DFT results

Calculations on HfZrPtSe6 (P3m1) (+1% biaxial strain in the (0001) plane) with rev-vdW-DF2 yield a volume of 24.6 Å³/atom. Calculations on Ti4RhCu (Cmmm) with DFT (r2SCAN) yield a mean Bader basin volume (Rh) of 22.6 Å³ and a mean Bader basin volume (Cu) of 16.8 Å³. Calculations on CsPdScCl6 (P312) with r²SCAN+rVV10 yield an electron mass (in the ab plane) of 8.6 m_e. With MACE-MPA-0+D3(BJ) (machine-learned potential), we obtain for Cs2SnHgBr6 (R-3) (+3.6% biaxial strain parallel to (0001)) a volume of 38.0 Å³/atom. With DFT (r2SCAN), we obtain for Ta2AlC MAX phase (P6_3/mmc) (calculated at 300 K) a median free path (heat carriers) of 100 nm, a median speed (heat carriers) of 2.4 km/s and a median lifetime (heat carriers) of 44 ps. Calculations on a neutral Ag-on-Cl antisite defect (Ag_Cl) (5-fold site) in CsAgCl3 (I4/mmm) (40-atom supercell, referenced to the pure elements) with r²SCAN+SOC (remark: doubtful: it includes the strain energy of another functional's geometry) yield a formation energy of 1.27 eV. Calculations on CeRu3Si2 (P6/mmm) with DFT (r2SCAN) yield an interband ε2 (0.5 eV) of 69, an interband ε2 (0.75 eV) of 53, an interband ε2 (1 eV) of 36, an interband ε2 (1.25 eV) of 26, an interband ε2 (1.5 eV) of 26 and an interband ε2 (2 eV) of 18. With hybrid DFT (HSE06), we obtain for Tl4SrTe3 (I4/mcm) a calculated least direct gap of 1.16 eV. Calculations on the (11-1) facet of BaHf7IrO16 (P1) with DFT (r2SCAN) (remark: may be polar) yield a surface energy of 1.09 J/m2. Calculations on MgCrSi2O6 (P2_1/c) with r²SCAN+U yield an electron mass (along b) of 8.4 m_e, an electron mass (at 24° from [101]) of 11 m_e and an electron mass (at 9° from [10−1]) of 20 m_e. With HSE06+D3, we obtain for C7H9NO2Se (P1) (-1.2% [001] uniaxial strain) a calculated band gap of 5.22 eV. With DFT (r2SCAN), we obtain for Sr2Mg3Si4 (C2/m) a nearest neighbours (Si–Si) of 2.40 Å, a nearest neighbours (Mg–Si) of 2.69 Å and a nearest neighbours (Sr–Si) of 3.25 Å. Calculations on S substituting for Te in FrKAg2Te2 (P-3m1) (1 in 8) with AM05 (remark: doubtful: it includes the strain energy of another functional's geometry) yield a substitution energy of 0.24 eV. Calculations on C8H10N2O4 (P-1) with r²SCAN+rVV10 yield an energy above hull of 181 meV/atom, a cohesive energy of 4.84 eV/atom and a density of 1.61 g/cm³. With r²SCAN+rVV10 with HSE06 band edges, we obtain for interstitial H in orthorhombic Bi2Se3 (Pnma) a transition level above valence band (+1/-1) of 1.19 eV and a transition level below conduction band (+1/-1) of 0.34 eV. Calculations on BaMnPtO6 (P312) with DFT (r2SCAN) yield a mean electron effective mass of 2.00 m_e. Calculations on RhIr2InB (P4/mmm) with DFT (r2SCAN) (remark: metallic, and in good metals electrons carry most of the heat) yield a bulk over shear modulus of 2.32, a longitudinal sound speed of 5.13 km/s, a transverse sound speed of 2.69 km/s, a mean sound speed of 3.00 km/s, a Debye temperature of 370 K and a minimum lattice thermal conductivity of 1.0 W/(m K). Calculations on Mg14CrZn (Amm2) with DFT (r2SCAN) yield a formation energy of 0.04 eV/atom. With the RPA on the rivals' mixture (on r²SCAN's orbitals), we obtain for Be2AlO2N (R3m) an energy above the rivals' mixture by the RPA of 103 meV per atom. With DFT (r2SCAN), we obtain for Ga2Al4CrV4SiO24 (P1) a volume of 11.7 Å³/atom. Calculations on NbWMo2 (F-43m) with PET-OMAD-S (machine-learned potential) yield a formation energy of -0.06 eV/atom. With DFT (r2SCAN), we obtain for Ta2VRh3Ni6 (C2/m) a net magnetic moment of 0.04 μB/atom. With r²SCAN+U+rVV10, we obtain for AgFeBr5 (C2/c) a net magnetic moment of 0.00 μB/atom. With DFT (r2SCAN), we obtain for Ba2MgSn7 (P-4m2) a states at the Fermi level per eV per atom of its element (Ba 5d) of 0.44, a states at the Fermi level per eV per atom of its element (Sn 5s) of 0.090 and a states at the Fermi level per eV per atom of its element (Sn 5p) of 0.28.